1. Ag2HgGeSeS3 [Cm, #8]: r2SCAN meta-GGA net magnetic moment μ 0.00 μB/atom
2. 2D heterostructure MoSeTe/SnS2: r²SCAN+rVV10 (remark: unreliable, as it has next to no gap) interface binding energy 14.69 meV/Å^2, interface spacing 3.68 angstrom, dipole-induced potential step at the interface -0.147 eV
3. Y3Pt12Sn [P4/mmm, #123]: r2SCAN meta-GGA d_NN(Pt–Pt) 2.83 angstrom, minimum Pt–Sn interatomic distance 2.83 angstrom, minimum Y–Pt interatomic distance 2.88 angstrom
4. laurionite (Pb(OH)Cl): r2SCAN meta-GGA size of the Cl NMR quadrupolar coupling C_Q 4.56 MHz, Cl NQR frequency ν_NQR (highest line) 2.35 MHz
5. Ni9Al2As [P4/mmm]: r2SCAN meta-GGA V_zz at the Al nucleus -0.08 ×10²¹ V/m², quadrupole asymmetry parameter for aluminum 0.00, size of the Al NMR quadrupolar coupling C_Q 0.293 MHz, Al NQR frequency ν_NQR (highest line) 0.088 MHz, V_zz at the As nucleus 3.09 ×10²¹ V/m², quadrupole asymmetry parameter for arsenic 0.00
6. FeRh2In [Fm-3m]: r2SCAN meta-GGA average volume per atom 15.0 Å3/atom
7. Na2Ta4O11(01-12) surface [R-3c, #167], 0.5 Na (out of NaO) termination above O, 2 O, Ta, O, Ta, O, Ta, 2 O, O, NaO and TaO, from the bulk band edges: HSE06 hybrid DFT valence band maximum below the vacuum level 8.49 eV
8. C13H11N7O3 [P2/c, #13]: r²SCAN+rVV10 effective electron mass in the a direction 3.4 mₑ, electron effective mass along b 27 mₑ
9. Cs2ZnSiS4 [C2, #5]: r2SCAN meta-GGA formation energy -1.26 eV/atom
10. Na4TeO5 [P-1]: r2SCAN meta-GGA bulk modulus K 66 GPa
11. Hf2ON2 [I4/mmm, #139], O-site C: r²SCAN with HSE06 band edges (2+/0) transition level above the valence band 0.04 eV, (2+/0) transition level below the conduction band 2.98 eV, (0/−) acceptor level above the valence band 2.14 eV, (0/−) acceptor level below the conduction band 0.89 eV, (−/2−) double acceptor level above the valence band 2.97 eV, (−/2−) double acceptor level below the conduction band 0.05 eV
12. HgV2O6 [C2/m, #12]: DFT (PBEsol) min. optical phonon freq. at Γ (imag. as negative) 63.85 cm^-1